DFT results

Y3Se2S [Immm] by r2SCAN → resistivity–mean free path product along the worst axis 26.9 ×10⁻¹⁶ Ω m²
tetragonal Mg₂PtCu [No. 119] by r2SCAN → resistivity–mean free path product along the worst axis 10.4 ×10⁻¹⁶ Ω m²
tetragonal LaIrBN [No. 129] by r2SCAN → resistivity–mean free path product along the worst axis 31.8 ×10⁻¹⁶ Ω m²
monoclinic La₃Al₂Ge₄ [No. 12] by r2SCAN → resistivity–mean free path product along the worst axis 32.8 ×10⁻¹⁶ Ω m²
hexagonal MnNi₆Sn [No. 187] by r2SCAN → resistivity–mean free path product along the worst axis 12.7 ×10⁻¹⁶ Ω m², spin polarization of the current 49 %
monoclinic VRu [No. 10] by r2SCAN → resistivity–mean free path product along the worst axis 28.1 ×10⁻¹⁶ Ω m²
orthorhombic Y₃MoB₇ [No. 63] by r2SCAN → resistivity–mean free path product along the worst axis 76.0 ×10⁻¹⁶ Ω m²
orthorhombic Ag₃Te₂ [No. 72] by r2SCAN → resistivity–mean free path product along the worst axis 58.3 ×10⁻¹⁶ Ω m²
orthorhombic MgMnVS₄ [No. 44] by r2SCAN → resistivity–mean free path product along the worst axis 71.3 ×10⁻¹⁶ Ω m², spin polarization of the current 100 %
orthorhombic La₃AsS₂ [No. 71] by r²SCAN+rVV10 → resistivity–mean free path product along the worst axis 17.1 ×10⁻¹⁶ Ω m²
orthorhombic LaPt₂Ga [No. 62] by r2SCAN → resistivity–mean free path product along the worst axis 24.0 ×10⁻¹⁶ Ω m²
Pd3Au7 [C2/m] by r2SCAN → resistivity–mean free path product along the worst axis 13.8 ×10⁻¹⁶ Ω m²